{"formula": "CrVS3", "sg": "R-3", "xc": "r²SCAN", "C11 [GPa]": 159, "C12 [GPa]": 50.8, "C13 [GPa]": 69.0, "C33 [GPa]": 173, "C44 [GPa]": 80.2, "C14 [GPa]": -13.6}
{"formula": "IrGe2", "sg": "C2/m", "xc": "r²SCAN", "C46 [GPa]": 17.6}
{"formula": "Ce(CO3)2", "sg": "I-42d", "xc": "r²SCAN", "C11 [GPa]": 170, "C12 [GPa]": 108, "C13 [GPa]": 94.2, "C33 [GPa]": 98.2, "C44 [GPa]": 61.5, "C66 [GPa]": 39.4}
{"formula": "Na2ZnO2", "sg": "P21/c", "xc": "r²SCAN", "C11 [GPa]": 96.1, "C12 [GPa]": 42.0, "C13 [GPa]": 46.7, "C22 [GPa]": 131, "C23 [GPa]": 50.2, "C33 [GPa]": 110}
{"formula": "Ni4GeB", "sg": "C2/c", "xc": "r²SCAN", "remark": "elastically unstable", "C11 [GPa]": 331, "C12 [GPa]": 130, "C13 [GPa]": 149, "C22 [GPa]": 263, "C23 [GPa]": 161, "C33 [GPa]": 312}
{"formula": "C5H4O2N2", "sg": "P21/m", "xc": "r²SCAN+rVV10", "C11 [GPa]": 40.2, "C12 [GPa]": 0.6, "C13 [GPa]": 26.6, "C22 [GPa]": 26.2, "C23 [GPa]": 0.7, "C33 [GPa]": 130}
{"formula": "Sr2FeO3Br", "sg": "P4/nmm", "xc": "r²SCAN+U+rVV10", "C11 [GPa]": 149, "C12 [GPa]": 76.1, "C13 [GPa]": 31.2, "C33 [GPa]": 47.7, "C44 [GPa]": 37.0, "C66 [GPa]": 78.7}
{"formula": "Cu2As2O7", "sg": "C2/m", "xc": "r²SCAN", "C44 [GPa]": 66.8, "C55 [GPa]": 52.9, "C66 [GPa]": 24.8, "C15 [GPa]": 17.1, "C25 [GPa]": 31.3, "C35 [GPa]": 53.2}
{"formula": "C18H24O2", "sg": "P-1", "xc": "r²SCAN+rVV10", "C11 [GPa]": 38.1, "C12 [GPa]": 12.0, "C13 [GPa]": 14.6, "C22 [GPa]": 17.9, "C23 [GPa]": 6.9, "C33 [GPa]": 17.7}
{"formula": "Ce", "sg": "Cmcm", "xc": "r²SCAN", "C11 [GPa]": 77.2, "C12 [GPa]": 20.1, "C13 [GPa]": 8.6, "C22 [GPa]": 77.2, "C23 [GPa]": 39.2, "C33 [GPa]": 136}
{"formula": "AgOF", "sg": "P-1", "xc": "r²SCAN", "C11 [GPa]": 56.3, "C12 [GPa]": 57.7, "C13 [GPa]": 21.9, "C22 [GPa]": 77.9, "C23 [GPa]": 28.4, "C33 [GPa]": 47.2}
{"formula": "C15H10AgN5O4", "sg": "P21", "xc": "r²SCAN+rVV10", "C44 [GPa]": 5.0, "C55 [GPa]": 3.6, "C66 [GPa]": 9.2, "C15 [GPa]": 0.1, "C25 [GPa]": 1.8, "C35 [GPa]": 4.5}